When scheelite ZrGeO₄ (ε_biax = -0.5% in the (001) plane) is calculated with DFT-PBEsol, the strain energy Es is 0.872 meV/atom and the average in-plane normal stress (+ tensile, − compressive) is -2.362 GPa.
When TaF in P-1 is calculated with DFT-r2SCAN, the density is 10.55 g cm⁻³, the formation energy with respect to competing phases is 48 meV/atom, the E_coh is 6.46 eV per atom and the density of states at the Fermi level is 0.46 per eV per atom.